Computed values

r2SCAN run on tetragonal Au4CaSc in No. 123 finished: interband ε2 (3 eV) = 8.7, interband ε2 (5 eV) = 10
HSE06+SOC run on rhombohedral AsInSeZn in No. 160 finished: undoped conductivity over relaxation time (600 K) = 0.00039 ×10¹⁸ per Ω m s, undoped conductivity over relaxation time (900 K) = 0.014 ×10¹⁸ per Ω m s
r2SCAN with HSE06 band edges run on Y in contact with SiGe (001) finished: electron barrier = 0.23 eV, hole barrier = 0.80 eV
optB88-vdW run on tetragonal Cr7V in No. 139, at 6 GPa finished: density of states within about 0.2 eV of the Fermi level = 0.625 states/eV per atom
HSE06 run on monoclinic Pb5Se6Zn in No. 12, on the lattice of Pb5CdSe6 finished: theoretical smallest direct gap = 1.381 eV
r2SCAN+rVV10 with HSE06 band edges run on orthorhombic Ba4S3Se in No. 65, hydrogen interstitial, in the growth that favours it most finished: formation energy with Fermi level at valence band top (charge +1) = -0.28 eV, formation energy with Fermi level at valence band top (charge -1) = 3.59 eV
r2SCAN+SOC run on rhombohedral Br8Ge3Mg in No. 166 finished: valence spin splitting = 0.00 meV, valence spin splitting coefficient α = 0.00 eV Å, conduction spin splitting = 0.00 meV, conduction spin splitting coefficient α = 0.00 eV Å
r2SCAN run on cubic CeH6RbRu in No. 216 finished: electrons per atom (filled shells, Ru 4d) = 7.5, band centre from the valence band top (filled shells, Ru 4d) = -1.60 eV, electrons per atom (filled shells, H 1s) = 1.2, band centre from the valence band top (filled shells, H 1s) = -3.30 eV